Within r2SCAN+U, tetragonal Ca12Fe8Zr8Si3CO48 in I-4, tetragonal is found to have a total spin moment of 0.00 μB/formula unit.

scheelite cerium orthoniobate was studied in DFT-r2SCAN (remark: the magnetic order is undecided), where its total magnetic moment equals 1.00 μB per formula unit.

L10 NiFe in P4/mmm was studied in WC, where its total magnetic moment per formula unit equals 3.25 μB.

Within optB88-vdW, orthorhombic titanium monoboride in Pnma, orthorhombic is found to have a total spin moment per formula unit of 0.00 μB.

Within DFT-r2SCAN, tetragonal Mn2Co4SiAs in I4_1/amd, tetragonal is found to have a total spin moment of 11.00 μB/formula unit.

orthorhombic Li2NiMn(PO4)2 in Pmc2_1, orthorhombic was studied in r2SCAN+U, where its magnetic moment per formula unit equals 3.00 μB.

Within r2SCAN+rVV10, SrSbS2Cl in Pnma is found to have a magnetic moment of 0.00 μB per formula unit.

orthorhombic ZnBe3Se4 in Pmn2_1, orthorhombic was studied in r2SCAN+rVV10, where its net moment per formula unit equals 0.00 μB.